First-principles data

rhombohedral MgTiN₂ in R-3m; HSE; high-frequency relative permittivity 8.58; refractive index (RI) 2.93; birefringence 0.636; below-gap reflectance 0.241; clamped-ion polarisability 6.68 Å³ per formula unit
orthorhombic perovskite BaZrS₃; DFT-LDA; high-frequency relative permittivity 10.6
triclinic GaPSeS₃ in P1; r²SCAN; high-frequency relative permittivity 5.47; phonon contribution to the static permittivity 2.73; refractive index (RI) 2.34; birefringence 0.079; below-gap reflectance 0.161; clamped-ion polarisability 20.4 Å³ per formula unit
triclinic Sr₂B₂O₅ in P-1; HSE; high-frequency relative permittivity 2.60; refractive index (RI) 1.61; birefringence 0.085; below-gap reflectance 0.055; clamped-ion polarisability 10.5 Å³ per formula unit
Tutton salt Tl₂Ni(SO₄)₂·6H₂O; HSE; high-frequency relative permittivity 2.57; refractive index (RI) 1.60; birefringence 0.019; below-gap reflectance 0.054; clamped-ion polarisability 27.4 Å³ per formula unit; vs measured: refractive index = 1.6183 (at 589 nm, middle principal value), size of the birefringence = 0.02 (monoclinic Tutton's salt, single crystal, at 589 nm)
cubic MgGeF₆ in Fm-3m; HSE; high-frequency relative permittivity 1.85; refractive index (RI) 1.36; birefringence 0.000; below-gap reflectance 0.023; clamped-ion polarisability 5.61 Å³ per formula unit
AgAu2O4 in I41/a; HSE; high-frequency relative permittivity 8.93; refractive index (RI) 2.99; birefringence 0.230; below-gap reflectance 0.249; clamped-ion polarisability 15.7 Å³ per formula unit
monoclinic Na₅NpO₆ in C2/m; r²SCAN; high-frequency relative permittivity 3.21; phonon contribution to the static permittivity 7.99; refractive index (RI) 1.79; birefringence 0.032; below-gap reflectance 0.081; clamped-ion polarisability 15.6 Å³ per formula unit
V2Te2O9 in Fdd2; HSE; high-frequency relative permittivity 4.58; refractive index (RI) 2.14; birefringence 0.042; below-gap reflectance 0.132; clamped-ion polarisability 22.5 Å³ per formula unit
orthorhombic Mg₂ZnSnF₈ in Cmmm; r²SCAN; high-frequency relative permittivity 2.53; phonon contribution to the static permittivity 10.6; refractive index (RI) 1.59; birefringence 0.069; below-gap reflectance 0.052; clamped-ion polarisability 12.5 Å³ per formula unit
AgAsF6 in P-31c; r²SCAN; high-frequency relative permittivity 2.22; phonon contribution to the static permittivity 2.60; refractive index (RI) 1.49; birefringence 0.022; below-gap reflectance 0.039; clamped-ion polarisability 7.76 Å³ per formula unit
monoclinic Ba₃SrMg₂Si₄O₁₄ in Cm; r²SCAN; high-frequency relative permittivity 2.80; phonon contribution to the static permittivity 5.05; refractive index (RI) 1.67; birefringence 0.028; below-gap reflectance 0.063; clamped-ion polarisability 31.9 Å³ per formula unit
Cu2RuO5 in P4mm; r2SCAN+rVV10 and HSE06; high-frequency relative permittivity 3.26; phonon contribution to the static permittivity 1.31; refractive index (RI) 1.81; birefringence 0.327; below-gap reflectance 0.082; clamped-ion polarisability 14.4 Å³ per formula unit
cubic Ca₃LaP₃ in P2₁3; r²SCAN; high-frequency relative permittivity 9.25; phonon contribution to the static permittivity 14.9; refractive index (RI) 3.04; birefringence 0.000; below-gap reflectance 0.255; clamped-ion polarisability 30.3 Å³ per formula unit
tetragonal ZrO₂; r²SCAN; high-frequency relative permittivity 5.07; phonon contribution to the static permittivity 50.8; refractive index (RI) 2.25; birefringence 0.132; below-gap reflectance 0.148; clamped-ion polarisability 4.66 Å³ per formula unit; vs measured: electronic permittivity = 4.9 (tetragonal, orientation average); ZrO2 (baddeleyite, P21/c): size of the birefringence = 0.07 (greatest minus least index); ZrO2 (tetragonal, P42/nmc): refractive index = 2.05 (film, visible region, approximate)
jarosite (KFe₃(SO₄)₂(OH)₆); HSE; high-frequency relative permittivity 3.09; refractive index (RI) 1.76; birefringence 0.091; below-gap reflectance 0.075; clamped-ion polarisability 26.1 Å³ per formula unit; vs measured: refractive index = 1.82 (jarosite, at 589 nm), size of the birefringence = 0.105 (jarosite, at 589 nm)